At the DFT (PBE) level, GeSnSeTe [No. 123] shows a conventional cell volume of 110.3 Å³ and a number of atoms in the cell of 4.
According to DFT (PBE), CuAl5Ir [No. 187] has a unit cell volume (14 atoms) of 213.4 Å³.
According to r2SCAN meta-GGA, HfHg4Cl6 [No. 12] has a unit-cell volume (Z = 2) of 712.4 Å³ and a volume per atom of 32.38 Å³.
According to PET-OMat-S (machine-learned potential), CuNi2Ir3 [No. 99] has a cell volume V (Z = 1) of 77.86 Å³ and a volume per atom of 12.98 Å³.
At the r2SCAN+rVV10 level, CoRhF6 [R-3] shows a unit cell volume (hexagonal axes) of 275.0 Å³ and a number of formula units Z of 3.
At the r2SCAN+U level, MoMnSCl3 [No. 15] shows a cell volume (24 atoms) of 545.8 Å³.
According to HSE06 hybrid DFT, LaBiO3 [P21/m] has a volume of the conventional unit cell of 167.0 Å³ and a number of atoms in the cell of 10.
According to r2SCAN meta-GGA, Cd3SSeTe [P3m1] has a unit cell volume of 177.9 Å³, a number of formula units Z of 1 and a volume per atom of 29.64 Å³.
According to rVV10, C4H5N3Se5 [No. 2] has a unit cell volume (34 atoms) of 532.4 Å³ and a volume per atom of 15.66 Å³.
According to r2SCAN meta-GGA, Li2AsCl [No. 187] has a volume of the unit cell (Z = 2) of 150.9 Å³.
According to RPBE, erbium monosilicide [No. 63] has a unit cell volume (8 atoms) of 171.9 Å³ and a volume per atom of 21.49 Å³.
According to GFN1-xTB (tight binding), Ti3HfO8 [No. 21] has a cell volume (24 atoms) of 257.8 Å³ and a volume per atom of 10.74 Å³.
At the r2SCAN meta-GGA level, Be2Rh [No. 139] shows a cell volume of 59.16 Å³ and a number of formula units Z of 2.
At the DFT-LDA level, ferruccite (sodium fluoroborate) shows a cell volume V (Z = 4) of 253.5 Å³.
At the r2SCAN meta-GGA level, Zr3RuN4 [No. 139] shows a cell volume V of 185.4 Å³ and a number of formula units Z of 2.
According to PET-OMat-S (machine-learned potential), PbCdSSe [R3m] has a cell volume V (hexagonal axes) of 390.0 Å³, a number of formula units Z of 3 and a volume per atom of 32.50 Å³.
According to DFT-LDA, FePd2Al3 [P-3m1] has a unit cell volume (6 atoms) of 77.04 Å³.
At the DFT (PBE) level, Co2Ti2GeSi [No. 31] shows a conventional cell volume of 161.4 Å³, a number of formula units Z of 2 and a volume per atom of 13.45 Å³.
According to DFT (PBE), LiInO [No. 123] has a unit cell volume of 41.59 Å³, a number of atoms in the cell of 3 and a volume per atom of 13.86 Å³.
According to r2SCAN meta-GGA, MoGa7In8F32 [No. 2] has a conventional cell volume of 717.1 Å³ and a number of formula units Z of 1.
At the PET-OMAD-S (machine-learned potential) level, Nb2Ti2CN3 [No. 99] shows a conventional cell volume (Z = 1) of 80.86 Å³.
According to r2SCAN+SOC, PdTi4 [No. 139] has a unit cell volume of 164.7 Å³ and a number of atoms in the cell of 10.
At the PET-OMat-S (machine-learned potential) level, pyrite-type silicon diphosphide [No. 205] shows a cell volume V of 189.0 Å³ and a number of atoms in the cell of 12.
At the r2SCAN+rVV10 level, Bi6NdK [No. 225] shows a volume of the unit cell (32 atoms) of 984.6 Å³.
At the DFT (PBEsol) level, MgSrH4 [No. 123] shows a unit cell volume (6 atoms) of 73.34 Å³.
According to r2SCAN meta-GGA, Ru8Ir [No. 139] has a unit cell volume of 245.2 Å³ and a number of formula units Z of 2.
At the PET-OMat-S (machine-learned potential) level, Ni2PdSi2 [No. 127] shows a unit cell volume (10 atoms) of 121.6 Å³.
According to DFT (PBEsol), MgCuInTe3 [Cm] has a conventional cell volume (Z = 2) of 369.9 Å³.
According to r2SCANh, Sn8NiSr7O24 [No. 6] has a unit cell volume of 524.8 Å³ and a number of formula units Z of 1.
At the DFT (PBEsol) level, silicon dioxide [No. 4] shows a conventional cell volume (Z = 4) of 182.8 Å³.
According to EAM (force field), A15 tantalum metal has a conventional cell volume of 148.4 Å³ and a number of atoms in the cell of 8.
According to vdW-DF3-opt2, lead(II) sulfide [No. 63] has a unit cell volume (8 atoms) of 207.0 Å³ and a volume per atom of 25.88 Å³.